Q: What does DFT-r2SCAN give for the Er-Al compound ErAl (space group Pbcm)?
A: The conventional cell volume is 361.8 Å³ and the number of formula units Z is 8.

Task: estimate the DFT (LDA) result for the Mn-Ni-Pd compound Mn4Ni3Pd (space group Im-3m).
Answer: conventional cell volume (Z = 2) 186.8 Å³

Q: What does r2SCAN+rVV10 give for rhodium silicide (Rh2Si) (space group Pnma)?
A: The conventional cell volume (12 atoms) is 156.3 Å³.

Task: estimate the r2SCAN+rVV10 result for beta-TaON (space group P21/c).
Answer: conventional cell volume (Z = 4) 127.2 Å³ and volume per atom 10.60 Å³

Q: What does DFT-PBEsol give for PbZnSSe (space group P4/mmm)?
A: The conventional cell volume is 89.25 Å³ and the number of atoms in the cell is 4.

Task: estimate the DFT-PBEsol result for strontium gallium oxide (SrGa2O4) (space group Cc).
Answer: conventional cell volume (28 atoms) 401.2 Å³

Task: estimate the PET-OMat-S (machine-learned potential) result for La2PdCuSi4 (space group Amm2).
Answer: conventional cell volume 312.0 Å³, number of formula units Z 2 and volume per atom 19.50 Å³

Task: estimate the HSE06+D3(BJ) result for titanium platinum selenide (Ti3PtSe8) (space group P-3m1).
Answer: conventional cell volume (Z = 1) 244.5 Å³